Crystal & Space group & Case & Theory & Result \\
\hline
TlTaI6 & C2/c & - & r2SCAN+rVV10 & Ta–I nearest-neighbor distance 2.74 Å; Tl–I nearest-neighbor distance 3.51 Å \\
Na$_2$S$_4$SrZn$_2$ & No. 12 & - & HSE06 & calculated minimum direct energy gap 3.33 eV; calculated energy gap including spin-orbit interaction 3.31 eV \\
Fe$_5$Ni$_2$Rh & No. 139 & constrained to the Fe$_5$RhPt$_2$ lattice & r²SCAN & average DOS within approximately ±0.2 eV of the Fermi level 0.958 states/eV per atom; spin polarization near E$_F$ -67.79 %; max. atomic spin moment m$_s$ 3.081 μ_B \\
Cr$_2$O$_8$PdRb & No. 147 & - & r²SCAN & Cr–O nearest-neighbor distance 1.60 Å; Pd–O nearest-neighbor distance 2.04 Å; Rb–O nearest-neighbor distance 3.03 Å \\
HfCuSiAs & P4/nmm & Cu 2p core level, reference: copper, in space group 225 & r²SCAN & Fermi-level-referenced binding energy (BE) 933.54 eV; binding energy shift ΔE$_B$ 0.84 eV; core-level binding energy shift due to initial-state effects 0.60 eV; final-state contribution to the core-level shift 0.24 eV \\
Ag$_6$InMg$_8$ & No. 148 & - & r²SCAN & Ag-site V$_{zz}$ 2.71 ×10²¹ V/m²; Ag-site field-gradient asymmetry parameter 0.05; In-site V$_{zz}$ 15.2 ×10²¹ V/m²; In-site field-gradient asymmetry parameter 0.00; absolute value of eQV_zz/h at the indium nucleus 283 MHz; highest pure quadrupole resonance frequency of indium 47.1 MHz \\
CsCuCmS$_3$ & No. 63 & - & r2SCAN+rVV10 & ΔE$_f$ with SOC -1.458 eV atom⁻¹; N(E$_F$) including spin-orbit coupling 0.51 per eV per atom \\
Mg$_2$PtZr & No. 63 & - & r²SCAN & calculated energy gap including spin-orbit interaction 0.00 eV \\